Computed values

V$_{3}$MoS$_{8}$ (Cm, #8) by r2SCAN+rVV10 → net magnetic moment 0.21 μB per atom